Calculated properties

We ran HSE06 on Se substituting for Mg in MgVO3 (Cmcm) (1 in 8) (remark: doubtful) and found that its calculated largest gap near E_F is 1.274 eV.
We ran HSE06 on a Li atom occupying a Zn lattice site in Zn3Si3WO12 (R3) (1/6 substitution) and found that its calculated largest gap near E_F is 2.621 eV, its calculated E_LUMO − E_HOMO is 2.317 eV, its net spin magnetization integrated over the cell is 1 Bohr magnetons and its max. atomic spin moment m_s is 0.762 Bohr magnetons.